First-principles data

Task: estimate the r²SCAN result for Sc$_3$Ni$_8$Ag [R3m].
Answer: ΔE$_f$ -0.4 eV per atom

Q: What does vdW-DF3-opt1 give for LaAg$_2$GeSb [P4/nmm]?
A: The ΔE$_f$ is -0.5 eV per atom.

Q: What does TM give for VCr$_5$Sn$_2$ [P-4m2] (remark: doubtful: it includes the strain energy of another functional's geometry)?
A: The ΔE$_f$ is 0.1 eV per atom.

Task: estimate the HSE06 result for Ba$_2$WO$_5$ [P1].
Answer: ΔE$_f$ -2.7 eV per atom